Calculated properties

[r2SCAN+U] monoclinic Na2CrMoO4 (P2/m): magnitude of e²qQ/h at the Mo site = 1.86 MHz, highest nuclear quadrupole resonance frequency of molybdenum = 0.508 MHz
[HSE06] amorphous Hf18.18Si18.18N18.18O45.45 (at.%), phosphorus atom occupying a silicon site, ⟨…⟩ over sites (remark: this method failed its lab check in oxides; a learned potential made the glass; the carrier often lies away from the defect): (+1/0) defect level above the top of the valence band = 3.69 eV, (+1/0) defect level below the bottom of the conduction band = 0.70 eV, (0/-1) defect level above the top of the valence band = 2.65 eV, (0/-1) defect level below the bottom of the conduction band = 1.73 eV
[r2SCAN+rVV10] P42/mnm SnO2 (100)/P21/c Pb2O3 (100) interface: separation work = 0.941 J/m^2, minimum interfacial distance = 2.07 angstrom, dipole-induced potential shift at the interface = 1.84 eV
[r2SCAN+rVV10] tetragonal ordered Sr0.8Ca0.2Te(112) surface (I4/mmm), terminated by a half-occupied layer of CaTe over SrTe: displacement of surface tellurium atoms away from the middle of the slab = -0.12 angstrom, displacement of surface calcium atoms away from the middle of the slab = -0.39 angstrom